DFT results

LDA gives the point defect Cl_Te (site 4 of 4) in SiSb4Te7 (space group P-3m1, no. 164) (1 in 28) a calculated gap between filled and empty levels of 0.000 eV. HSE06 gives the point defect Va_Te× (site 2 of 2) in Sr4Te3 (space group R-3m, no. 166) (28-atom cell) a calculated gap between filled and empty levels of 0.000 eV. TASK predicts that the point defect N_O in FeK3O2 (space group P4_12_12, no. 92) (1 in 8) has a calculated gap between filled and empty levels of 0.739 eV. PBE0@PBE predicts that the point defect Va_Te× (site 4 of 4) in Cd5STe4 (space group Cm, no. 8) (30-atom cell) has a calculated gap between filled and empty levels of 1.700 eV. PBEsol gives Sb substituting for S (2-fold site) in In5As3S3 (space group Pm) (1 in 9) a calculated gap between filled and empty levels of 0.000 eV. r2SCAN+D3(BJ)-ATM gives the point defect Sc_Rh× in Zn4RhSc (space group F-43m, no. 216) (24-atom cell) a calculated gap between filled and empty levels of 0.000 eV. HSE06 predicts that the point defect As_Al× (next to 2 As and 2 Sb) in Al4In4As3Sb5 (space group Fmm2, no. 42) (32-atom cell) has a calculated gap between filled and empty levels of 0.071 eV. HSE06 predicts that the point defect Va_Sn× (site 2 of 3) in SnGe (space group P2_1, no. 4) (24-atom cell) has a calculated gap between filled and empty levels of 0.000 eV.